Calculations on a Sc substitutional on Hf adjacent to a Mg substitutional on Hf (Sc_Hf–Mg_Hf) in ferroelectric orthorhombic hafnium oxide with PBE0 yield a transition level above valence band (0/-1) of 1.26 eV and a transition level above valence band (-1/-3) of 2.08 eV.
Calculations on a Te vacancy defect (Vac_Te) in orthorhombic ordered Sn₀.₅Ge₀.₅Te (No. 62) with DD-RSH-CAM (remark: further charges may be stable) yield a transition level above valence band (+2/0) of 0.19 eV and a transition level below conduction band (+2/0) of 0.32 eV.
With DD-RSH-CAM, we obtain for an O vacancy defect (Vac_O) in orthorhombic BaO₆Te₂ (No. 63) (Wyckoff site 16h, x = 0.24, y = 0.11, z = 0.04) (remark: further charges may be stable) a transition level above valence band (+2/0) of 2.17 eV, a transition level below conduction band (+2/0) of 2.37 eV, a transition level above valence band (0/-2) of 2.81 eV and a transition level below conduction band (0/-2) of 1.74 eV.
With HSE06, we obtain for an O vacancy defect adjacent to a Sb substitutional on Ge (Vac_O–Sb_Ge) in tetragonal germanium dioxide (remark: at or just beyond a band edge in HSE06) a transition level above valence band (+1/0) of 3.94 eV and a transition level below conduction band (+1/0) of -0.20 eV.
With r2SCAN, we obtain for In on Sn's site next to In on Sn's site in α-SnO (P4/nmm) a transition level above valence band (0/-1) of 0.22 eV and a transition level above valence band (-1/-2) of 0.38 eV.
Calculations on a C vacancy defect (Vac_C) in orthorhombic C₄H₇ClN₂Na₂O₄S (No. 74) (Wyckoff site 8h, x = 0, y = 0.18, z = 0.28) with r²SCAN+rVV10 with HSE06 band edges yield a transition level above valence band (+1/0) of 0.65 eV, a transition level below conduction band (+1/0) of 3.21 eV, a transition level above valence band (0/-1) of 1.53 eV, a transition level below conduction band (0/-1) of 2.32 eV, a transition level above valence band (-1/-2) of 3.05 eV and a transition level below conduction band (-1/-2) of 0.80 eV.
Calculations on the H interstitial adjacent to a Sn substitutional on Zn (Hᵢ–Sn_Zn) in zincite (zinc oxide) with HSE06 (remark: Sn_Zn–H_i(+3) is lower with its parts further apart) yield a transition level above valence band (+3/+1) of 1.46 eV and a transition level below conduction band (+3/+1) of 1.07 eV.
With HSE06, we obtain for Ge on P's site in hexagonal Li3P (P63/mmc) a transition level above valence band (+1/0) of 0.18 eV, a transition level below conduction band (+1/0) of 1.12 eV, a transition level above valence band (0/-1) of 0.74 eV and a transition level below conduction band (0/-1) of 0.57 eV.